DFT results

1. Pb2VO2(SeO3)2Cl [#4]: r2SCAN unit-cell volume (28 atoms) 444.4 Å³
2. AuSbTe2 [R3m]: PET-MAD-S 1.6 (machine-learned potential) unit cell volume (hexagonal axes) 331.6 Å³, number of formula units Z 3, volume per atom 27.63 Å³
3. GaAl4As5 [#82]: GFN1-xTB (tight binding) volume of the unit cell 442.6 Å³, number of formula units Z 2, volume per atom 22.13 Å³
4. Tl2NbBr4I2 [#139]: PET-OMat-S (machine-learned potential) unit cell volume (18 atoms) 657.1 Å³
5. Zn2SSe [#160]: Stillinger-Weber (force field) conventional cell volume (hexagonal axes) 257.1 Å³, number of atoms in the cell 12
6. Sr4PdAu3 [#25]: r2SCAN conventional cell volume (8 atoms) 232.1 Å³
7. ZrGaSe [#129]: PBEsol cell volume (6 atoms) 112.4 Å³
8. Ba3Hf2MnO9 [P-3m1]: rMS-RPBEl unit cell volume 205.8 Å³, number of formula units Z 1